Task: estimate the HSE06+D3 result for Zn5Se4S (R3m).
Answer: unit-cell volume (hexagonal axes) 648.0 Å³ and number of formula units Z 3

Task: estimate the r²SCAN result for Ti3Ni (Cmcm).
Answer: unit-cell volume 244.0 Å³ and number of atoms in the cell 16

Task: estimate the CHGNet 0.3.0 (machine-learned potential) result for HfSi3O8 (C2/m).
Answer: unit-cell volume (Z = 2) 217.6 Å³ and volume per atom 9.065 Å³

Q: What does PET-MAD-S 1.6 (machine-learned potential) give for Ta4SbAs7 (P1)?
A: The unit-cell volume is 225.0 Å³ and the number of formula units Z is 1.

Q: What does rVV10 give for W2Te3Se (Cm)?
A: The unit-cell volume is 609.0 Å³, the number of atoms in the cell is 24 and the volume per atom is 25.38 Å³.

Q: What does CHGNet 0.3.0 (machine-learned potential) give for AlB2-type CrB2?
A: The unit-cell volume (3 atoms) is 22.40 Å³ and the volume per atom is 7.465 Å³.

Task: estimate the GGA-PBEsol result for zeta′-Au5Sn.
Answer: unit-cell volume (hexagonal axes, Z = 3) 321.8 Å³

Task: estimate the PET-OMAD-S (machine-learned potential) result for Nb5Al2C3 (R-3m).
Answer: unit-cell volume (hexagonal axes, 30 atoms) 411.1 Å³

Q: What does r²SCAN give for Mg14VZn (Amm2)?
A: The unit-cell volume (32 atoms) is 681.9 Å³ and the volume per atom is 21.31 Å³.

Task: estimate the GGA-PBEsol result for HfN (F-43m).
Answer: unit-cell volume (Z = 4) 116.1 Å³

Q: What does r²SCAN give for BiScOsO6 (P-31c)?
A: The unit-cell volume (Z = 2) is 235.4 Å³ and the volume per atom is 13.08 Å³.

Task: estimate the r²SCAN result for MgNiGaO4 (Imma).
Answer: unit-cell volume 276.2 Å³ and number of atoms in the cell 28

Task: estimate the r²SCAN result for Mn2CoAuSb2 (P-4m2).
Answer: unit-cell volume 114.1 Å³ and number of formula units Z 1

Q: What does r²SCAN give for WTi2VSe8 (Cmm2)?
A: The unit-cell volume is 535.0 Å³ and the number of atoms in the cell is 24.

Task: estimate the Stillinger-Weber (force field) result for Cd5STe4 (R3m).
Answer: unit-cell volume (hexagonal axes) 959.9 Å³, number of formula units Z 3 and volume per atom 32.00 Å³

Task: estimate the r²SCAN result for CuAu-ordered InGaP2.
Answer: unit-cell volume 91.47 Å³ and number of atoms in the cell 4